First-principles data

With r²SCAN+rVV10, we obtain for NaBaBi (space group P-62m) (calculated at 600 K) a Λ_median of heat-carrying phonons of 12 nm, a median group speed of heat-conducting phonon modes of 1.5 km s⁻¹ and a median lifetime of heat-carrying phonons of 8.6 ps.